With r2SCAN meta-GGA, we obtain for La₅CoZn₂ in Pbam an enthalpy of formation of -0.17 eV/atom.
With r2SCAN+U, we obtain for ZnMnO₂ in I4̄2d a highest lattice vibrational frequency of 546 cm^-1, a highest Γ-point LO phonon wavenumber of 541 cm^-1, a mean phonon frequency of 308 cm^-1, a θ_D (from mean phonon frequency) of 590 K, a largest phonon band gap of 120 cm^-1 and a vibrational energy at 0 K of 57.2 meV/atom.
With r2SCAN meta-GGA, we obtain for La₄CuZn₃ in P4/mmm a Zn 3d PDOS per atom integrated over occupied states of 9.9 and a centre of gravity of the occupied Zn 3d states with respect to the Fermi energy of -7.20 eV.
Calculations on free carriers (electrons) in GeRuS in Pmn2₁ with r2SCAN + spin-orbit coupling (remark: The undoped crystal's own electrons and holes change the coefficient by 10 μV/K or more up to 10¹⁸ per cm³ at 600 K and up to 10¹⁹ at 900 K, and the second set's often at heavier doping and lower temperature too. Those values hang on the gap, and on giving electrons and holes the same relaxation time. r2SCAN usually makes a gap too narrow. HSE06 gives these bands a gap of 1.34 eV) yield a thermoelectric power at 600 K and a carrier density of 1e+18 cm⁻³ of -634 uV/K, a thermoelectric power at 600 K and a carrier density of 1e+19 cm⁻³ of -503 uV/K, a thermoelectric power at 600 K and a carrier density of 1e+20 cm⁻³ of -311 uV/K and a thermoelectric power at 600 K and a carrier density of 1e+21 cm⁻³ of -144 uV/K.
With r2SCAN meta-GGA, we obtain for a (010) slab of BaSc₄Si₅O₁₇ in P2₁/m (terminated by half a plane of O over ScO) an occupied surface-state energy relative to the VBM of 1.12 eV and an isotropic surface stress f (tensile positive) of 1.3 N/m.
With r2SCAN meta-GGA, we obtain for TiRh₄Zn₂Si in P4/mmm a real part of the dielectric constant at a wavelength of 633 nm of 13 and an imaginary dielectric function ε_2(633 nm) of 20.
With HSE06 hybrid DFT, we obtain for CuIn₃Se₅ in P1 a calculated E_g of 1.19 eV. Experimentally, CuIn3Se5 (phase not stated) has a band gap of 1.23 eV.
With r2SCAN meta-GGA, we obtain for OsPS in P2₁/c (at T = 300 K) a 50% quantile of the κ_L-weighted phonon frequency distribution of 88 cm^-1 and a 90% quantile of the κ_L-weighted phonon frequency distribution of 160 cm^-1.
With r2SCAN with HSE06 band edges, we obtain for interstitial gallium in InGa₃O₆ in P1̄ (defect formation energy minimized over growth conditions) (remark: further charges may be stable) a formation energy for E_F in the middle of the band gap of -0.26 eV.
Calculations on RbErS2 in R-3m with r2SCAN+rVV10 yield an elastic shear modulus of 31.9 GPa, a tensile modulus of 79.1 GPa, a Poisson's ratio σ of 0.24, a D_calc of 5.00 g cm⁻³, a bulk modulus of 50.7 GPa and a universal elastic anisotropy index of 0.59.
Calculations on CsRbGeO2S in C2/m with r2SCAN meta-GGA yield a NN Ge–O separation of 1.72 Å, a NN Ge–S separation of 2.16 Å, a NN Rb–O separation of 2.86 Å and a NN Cs–O separation of 3.15 Å.
With r2SCAN meta-GGA, we obtain for Na2TeO4 in Pbcn (at 300 K) a median mean free path of heat-carrying phonons of 2.9 nm, a median phonon group velocity (heat-carrying modes) of 2.3 km/s and a median lifetime of the phonons responsible for heat conduction of 1.2 ps.
Calculations on RbTi₂SbO₆ in C2/c with r2SCAN meta-GGA yield a calculated E_g^dir of 3.35 eV and a calculated electronic band gap E_g with SOC included of 3.31 eV.
With DFT (PBEsol), we obtain for CdPb₇Te₈ in R3m an enthalpy of formation of -0.16 eV/atom.
Calculations on Al₃NPAs in Imm2 with PET-OMat-S (machine-learned potential) yield an enthalpy of formation of -0.59 eV/atom.
Calculations on La₆Pd₂N in P2₁/c with r2SCAN meta-GGA yield a mean Bader atomic volume of lanthanum of 29.2 Å3, a mean Bader atomic volume of palladium of 33.2 Å3 and a mean Bader atomic volume of nitrogen of 15.1 Å3.
Calculations on Fe₂Rh₅Si in Pbam with PBEsol+DMFT yield a largest local d moment surviving at long times in the paramagnet of 2.826 μ_B and a largest instantaneous d-shell magnetic moment of 3.004 μ_B.
With r2SCAN + spin-orbit coupling, we obtain for Zr5Ti7O24 in Pc a VB spin splitting of 0.00 meV and a conduction-band spin splitting of 0.00 meV.
With r2SCAN+rVV10, we obtain for BaSrMnS₃ in Cmcm an energy above the convex hull of 59 meV/atom, an E_coh per atom of 4.80 eV/atom and a D_calc of 3.90 g cm⁻³.
With r2SCAN meta-GGA, we obtain for LiIO₄ in P2₁/c an energy above the convex hull of 151 meV/atom, an E_coh per atom of 3.05 eV/atom, a D_calc of 3.80 g cm⁻³ and a formation enthalpy with spin-orbit coupling of -0.674 eV/atom.
With r2SCAN meta-GGA, we obtain for rock salt BaS a C33 of 98.5 GPa, a C44 of 19.1 GPa and a C66 of 19.1 GPa.
With r2SCAN meta-GGA, we obtain for CaAu₂ in Imma a principal EFG component V_zz at the Ca site of -0.36 ×10²¹ V/m², a quadrupole asymmetry parameter for calcium of 0.66, a magnitude of the Ca quadrupole coupling constant of 0.353 MHz and a highest nuclear quadrupole resonance frequency of calcium of 0.072 MHz.
Calculations on amorphous Al–Si–O–N (35.1 at.% Al, 8.8 at.% Si, 28.1 at.% O and 28.1 at.% N) with r2SCAN+rVV10 (remark: a learned potential made the glass) yield an electronic dielectric constant of 3.48 and a static dielectric constant of 9.06.
With r2SCAN meta-GGA, we obtain for Ba₂Zn₅Ge in Cmcm a calculated E_g of 0.00 eV.
With r2SCAN+U, we obtain for the (134) surface of LiNi16IrO18 in Cm (remark: with the H2O split) an E_ads(H₂O) on a metal or metalloid ion of -1.30 eV and a ΔΔE_ads(CO − H₂O) at a metal/metalloid ion site of -1.98 eV.
With r2SCAN meta-GGA, we obtain for LaY₂In₉ in P4/mmm a DOS at E_F of 0.46 per eV per atom.
Calculations on ScRhPdPt in Pmmm with r2SCAN meta-GGA yield a reflectivity at 450 nm of 60 %, a reflectivity at 550 nm of 53 %, a reflectivity at 633 nm of 48 % and a reflectivity at 650 nm of 49 %.
With r2SCAN meta-GGA, we obtain for amorphous Ni60B40 (remark: a learned potential made the glass) a material density of 7.59 g cm⁻³.
Calculations on V_N-mediated F_N diffusion in hexagonal BN in P6₃/mmc (triply positive) with r2SCAN meta-GGA (remark: r2SCAN's barrier changed by -0.39 eV from the smaller supercell to the larger, so it may not be converged in the cell's size; The guest and the vacancy have formal charges of one sign, so they may repel, and be kept together only by the definition; At the highest saddle the closed shell isn't the lowest electronic state) yield a migration energy (E_m) for three-dimensional transport of 4.29 eV.
Calculations on CaMn2(P2O7)2 in P1 with r2SCAN+U yield a NN P–O separation of 1.47 Å, a NN Mn–O separation of 1.90 Å and a NN Ca–O separation of 2.18 Å.
With r2SCAN+U, we obtain for Cu₈Fe₂O₅(PO₄)₄ in C2 an effective mass of electrons of 11.00 m_0.
With r2SCAN meta-GGA, we obtain for Y₂ScAlN in P4/mmm an enthalpy of formation of -1.08 eV/atom.